Cd2 H2 O3 [P-3m1] by r²SCAN → cell volume 78.05 Å³, number of atoms in the cell 7, volume per atom 11.15 Å³
Br1 Cl5 Cs1 In2 Y1 [P1] by GGA-PBEsol → volume of the conventional unit cell (10 atoms) 348.3 Å³, volume per atom 34.83 Å³
Ir1 Si1 Ta1 [F-43m] by r2SCANh → unit cell volume 205.9 Å³, number of formula units Z 4, volume per atom 17.16 Å³
Ru2 Si1 [P63/mmc] by SevenNet-0 (machine-learned potential) → cell volume V (6 atoms) 80.59 Å³
Bi1 Cl1 Mo1 O4 [C2/m] by HSE06+D3 → cell volume 437.4 Å³, number of formula units Z 4
Cs2AgAlI6 [Fm-3m] by r2SCAN+rVV10 → volume of the conventional unit cell (Z = 4) 1536 Å³
rhombohedral Bi [R-3m] by PET-OMAD-S (machine-learned potential) → unit-cell volume (hexagonal axes, 6 atoms) 206.4 Å³
Cs2RbCl3 [P-3m1] by MACE-MPA-0 (machine-learned potential) → unit cell volume 249.2 Å³, number of formula units Z 1
CrB-type ScSi [Cmcm] by r²SCAN → unit cell volume 144.6 Å³, number of formula units Z 4
Zr2N2S [P-3m1] by r²SCAN → volume of the conventional unit cell 73.03 Å³, number of formula units Z 1, volume per atom 14.61 Å³
Ir1 Si1 [P213] by LAK → cell volume V 107.6 Å³, number of atoms in the cell 8
MnCoFe4O8 [F-43m] by GGA-PBEsol → cell volume 527.0 Å³, number of formula units Z 4, volume per atom 9.411 Å³
N5 Nb4 Ta1 [P-6m2] by GGA-PBEsol → cell volume 106.5 Å³, number of formula units Z 1, volume per atom 10.65 Å³
As3 P1 Zn6 [R-3m] by GGA-PBEsol → unit cell volume (hexagonal axes) 580.6 Å³, number of formula units Z 3
rhombohedral LaGaO3 [R-3c] by MACE-MPA-0 (machine-learned potential) → unit cell volume (hexagonal axes) 363.9 Å³, number of formula units Z 6, volume per atom 12.13 Å³
Sc1 Si2 V1 [Pmn21] by GGA-PBE → volume of the unit cell (8 atoms) 124.0 Å³
Al2 Co1 [Fddd] by r²SCAN → unit cell volume (Z = 16) 649.4 Å³
Al3 Cu5 Ru4 [P3m1] by GGA-PBEsol → unit cell volume (12 atoms) 152.9 Å³
RbNaS [P4/nmm] by MS0 → conventional cell volume (6 atoms) 167.0 Å³, volume per atom 27.83 Å³
Ge1 Ni1 Pt1 Si1 [Pmn21] by PET-OMat-S (machine-learned potential) → cell volume (8 atoms) 116.6 Å³
Br4 I2 Rb2 Sn1 [I4/mmm] by r2SCAN+rVV10 → conventional cell volume 651.8 Å³, number of formula units Z 2
Au3 Rb1 S2 [C2/m] by GGA-PBE → volume of the conventional unit cell (24 atoms) 714.8 Å³
Be1 Bi2 Ge1 [R3m] by GGA-PBE → unit cell volume (hexagonal axes) 348.1 Å³, number of formula units Z 3, volume per atom 29.01 Å³
Bi1 In3 Te6 [P21/m] by r2SCAN+rVV10 → unit cell volume (20 atoms) 658.0 Å³
Hf1 O4 Si1 [P-421m] by MACE-MPA-0 (machine-learned potential) → conventional cell volume (Z = 2) 121.5 Å³
F6 Ga1 Na1 Sr1 [P212121] by r²SCAN → cell volume 506.5 Å³, number of formula units Z 4
Eu1 O6 Sr1 Zr2 [Cmmm] by PBE+U → cell volume (20 atoms) 285.0 Å³
O3 Ta1 Tl1 [P4mm] by r²SCAN → unit cell volume (Z = 1) 80.40 Å³
C2 F13 Hf4 K1 N4 [P-421m] by r²SCAN → cell volume 662.9 Å³, number of atoms in the cell 48, volume per atom 13.81 Å³
B3 Cr1 [R-3m] by DFT-LDA → volume of the unit cell (hexagonal axes, 24 atoms) 182.4 Å³
Pt2 Sn2 Te10 Ti1 [P3m1] by r2SCAN+rVV10 → volume of the unit cell (Z = 1) 428.6 Å³, volume per atom 28.57 Å³
Ga2 In1 Pd8 [Immm] by PET-OMAD-S (machine-learned potential) → volume of the unit cell 335.3 Å³, number of atoms in the cell 22